Compound  Symmetry  Case  Method  Remark  DOS within ~0.4 eV of EF [states/eV per atom]
Sc₆In₂CN  Fm3̄m  -  AM05  -  0.358
MnCu2Al Heusler alloy  Fm-3m  Si substituting for Al, 25% Si  PBEsol+SOC  doubtful: the k-mesh, or the interpolation on it, may be too coarse  0.380